Crystal & Symmetry & Case & Method & Result & lab value \\
\hline
titanium tin antimonide (TiSnSb) & Fmmm & - & r²SCAN & D_calc 7.33 g/cm3; decomposition energy (negative if stable) 82 meV per atom; cohesive energy per atom 3.79 eV/atom; DOS at the Fermi level 0.51 per eV per atom & - \\
chalcopyrite GaCuTe2 & I-42d & - & r²SCAN & D_calc 5.90 g/cm3; decomposition energy (negative if stable) -36 meV per atom; cohesive energy per atom 3.16 eV/atom & density 5.95 g/cm³ (chalcopyrite, 298 K), cohesive energy 3.239 eV per atom (heat of atomization) \\
copper manganese fluoride (CuMnF4) & P2/c & - & r²SCAN+U & D_calc 4.44 g/cm3; decomposition energy (negative if stable) 22 meV per atom & - \\
Ga3Sb2As & Cmc21 & - & r²SCAN+rVV10 & D_calc 5.55 g/cm3; decomposition energy (negative if stable) 23 meV per atom; cohesive energy per atom 3.22 eV/atom & - \\
lithium palladium hydride (LiPdH) & P-6m2 & - & GGA-PBEsol & D_calc 5.78 g/cm3; DOS at the Fermi level 0.16 per eV per atom & - \\
lithium thallium manganese chloride (LiTl3MnCl6) & R-3m & - & r²SCAN+U+rVV10 & D_calc 4.91 g/cm3; decomposition energy (negative if stable) 69 meV per atom & - \\
Y6Ni2In intermetallic & Immm & - & r²SCAN & D_calc 5.49 g/cm3; decomposition energy (negative if stable) 5 meV per atom; cohesive energy per atom 4.40 eV/atom; DOS at the Fermi level 0.82 per eV per atom & - \\
rubidium barium palladium sulfide (RbBaPdS7) & Cm & - & r²SCAN+rVV10 & D_calc 3.60 g/cm3; decomposition energy (negative if stable) 44 meV per atom; cohesive energy per atom 3.75 eV/atom & - \\
magnesium manganese nitride (MgMn3N) & Pm-3m & - & r²SCAN & D_calc 5.20 g/cm3; cohesive energy per atom 3.52 eV/atom; DOS at the Fermi level 0.575 per eV per atom & - \\
hafnium tantalum carbide (HfTa4C5) & I4/m & - & r²SCAN & D_calc 14.10 g/cm3; decomposition energy (negative if stable) 3 meV per atom; cohesive energy per atom 8.41 eV/atom; DOS at the Fermi level 0.28 per eV per atom & - \\
potassium telluride (K2Te) & Fm-3m & - & r²SCAN+rVV10 & D_calc 2.55 g/cm3; cohesive energy per atom 2.65 eV/atom & density 2.52 g/cm³ (fluorite, pycnometric), cohesive energy 2.52 eV per atom (heats of formation) \\
magnesium cobalt hydride (MgCoH3) & Pm-3m & - & r²SCAN & D_calc 3.98 g/cm3; decomposition energy (negative if stable) 44 meV per atom; cohesive energy per atom 2.90 eV/atom & - \\
vanadium cobalt arsenide (VCoAs) & Pnma & - & GGA-PBE & D_calc 7.93 g/cm3; decomposition energy (negative if stable) -52 meV per atom; cohesive energy per atom 4.88 eV/atom; DOS at the Fermi level 0.32 per eV per atom & - \\
scandium uranium sulfide (Sc7U2S10) & Pm & - & r²SCAN+rVV10 & D_calc 5.08 g/cm3; decomposition energy (negative if stable) 26 meV per atom; cohesive energy per atom 5.90 eV/atom; DOS at the Fermi level 0.55 per eV per atom & - \\
beryllium aluminum sulfide (BeAl2S4) & I-4 & - & r²SCAN & D_calc 2.37 g/cm3; decomposition energy (negative if stable) 8 meV per atom; cohesive energy per atom 4.50 eV/atom & - \\
TcNbPbKO6 & P4mm & - & r²SCAN+rVV10 & D_calc 7.00 g/cm3; decomposition energy (negative if stable) 8 meV per atom; cohesive energy per atom 5.65 eV/atom & - \\
rubidium samarium copper selenide (RbSm2CuSe4) & Cmcm & - & r²SCAN & D_calc 5.77 g/cm3; decomposition energy (negative if stable) -25 meV per atom & - \\
Y5In3 & P63/mcm & no spin & r²SCAN & D_calc 5.56 g/cm3; cohesive energy per atom 4.01 eV/atom; DOS at the Fermi level 1.19 per eV per atom & - \\
Y2Rh2In intermetallic & P4/mbm & - & r²SCAN & D_calc 7.85 g/cm3; cohesive energy per atom 5.11 eV/atom; DOS at the Fermi level 0.54 per eV per atom & - \\
Co3P4 & C2/m & - & r²SCAN & D_calc 5.91 g/cm3; decomposition energy (negative if stable) 78 meV per atom; cohesive energy per atom 4.39 eV/atom; DOS at the Fermi level 0.33 per eV per atom & - \\
chromium vanadium oxide (CrV2O6) & Pc & - & r²SCAN+U & D_calc 4.64 g/cm3 & - \\
dysprosium chloride (DyCl3) & Cmcm & - & r²SCAN+rVV10 & D_calc 4.76 g/cm3; decomposition energy (negative if stable) -791 meV per atom & DyCl3 (C2/m): density 3.67 g/cm³ (273 K) \\
KRh(CN)2 & Amm2 & - & r²SCAN & D_calc 3.22 g/cm3; cohesive energy per atom 5.42 eV/atom & - \\
SrHg2O2 & C2/m & - & r²SCAN+rVV10 & D_calc 8.23 g/cm3; cohesive energy per atom 3.29 eV/atom & - \\
niobium vanadium fluoride (NbVF7) & R3 & - & r²SCAN+U & D_calc 3.85 g/cm3 & - \\
sodium zinc phosphide (NaZnP) & P4/nmm & - & r²SCAN+rVV10 & D_calc 3.60 g/cm3; decomposition energy (negative if stable) 13 meV per atom; cohesive energy per atom 2.64 eV/atom & - \\
K2Ti3F11 & Amm2 & - & r²SCAN+U & D_calc 2.67 g/cm3 & - \\
zinc indium oxide (Zn3In2O6) & R3m & - & r²SCAN & D_calc 6.19 g/cm3; decomposition energy (negative if stable) 84 meV per atom; cohesive energy per atom 4.04 eV/atom & - \\
potassium nickel palladium fluoride (K2NiPdF6) & P4/m & - & r²SCAN+U & D_calc 4.20 g/cm3 & - \\
AuBe2 intermetallic & P-62m & - & r²SCAN & D_calc 10.57 g/cm3; cohesive energy per atom 3.66 eV/atom; DOS at the Fermi level 0.18 per eV per atom & - \\
thallium tin sulfide (Tl4SnS4) & P-421c & - & r²SCAN+rVV10 & D_calc 6.53 g/cm3; decomposition energy (negative if stable) 35 meV per atom; cohesive energy per atom 3.26 eV/atom & Tl4SnS4 (monoclinic): density 6.89 g/cm³ \\
Tl2SiTeO6 & R3 & - & r²SCAN+rVV10 & D_calc 6.93 g/cm3; cohesive energy per atom 4.54 eV/atom & - \\